Simulation summary

r2SCAN meta-GGA run on Li2PtP (R3m) finished: unit cell volume (hexagonal axes) = 176.0 Å³, number of formula units Z = 3
r2SCAN, at 300 K with vibrations run on La2Zr2O7 (Fd-3m) finished: unit cell volume = 1280 Å³, number of atoms in the cell = 88
r2SCAN+rVV10 run on Bi2InGaO6 (Pm) finished: unit cell volume = 142.6 Å³, number of formula units Z = 1
EAM (force field) run on PdAuPb4 (I422) (remark: doubtful: it relaxed to a cell whose proportions differ from the given one's by over 8%) finished: unit cell volume = 308.3 Å³, number of formula units Z = 2, volume per atom = 25.70 Å³
GGA-PBEsol run on YInN2 (P4/mmm) finished: unit cell volume (4 atoms) = 54.96 Å³
GGA-PBEsol run on Sc4CuSeS2 (P2/m) finished: unit cell volume = 143.6 Å³, number of atoms in the cell = 8
r2SCAN meta-GGA run on Ag4Au5Ge (P4/mmm) finished: unit cell volume = 175.2 Å³, number of atoms in the cell = 10
r2SCAN+rVV10 run on K2MnSbCl (P4/nmm) finished: unit cell volume (Z = 2) = 302.7 Å³